Task: estimate the vdW-DF-C09 result for Cu10 Mo1 V1 (#12).
Answer: total magnetic moment per atom 0.15 μB per atom